Simulation summary

Compound & Space group & System & Method & Remark & Tr(κ$_{ph}$)/3 at T = 300 K from the phonon Boltzmann equation at the r2SCAN+U level, with one atomic species assigned a different mass [W m⁻¹ K⁻¹] & Directionally averaged lattice thermal conductivity of the isotopically pure crystal at 300 K from the Boltzmann transport equation using r²SCAN+U, with an altered atomic mass for one element [W m⁻¹ K⁻¹] \\
\hline
Ni$_{34}$Tc$_3$O$_{40}$ & I4/mmm & temperature: 300, mass of: Tc, mass: 186.2 & Boltzmann equation in r2SCAN+U, with Tc's mass set to 186.2 & without scattering by spins & 13.84 & 13.99 \\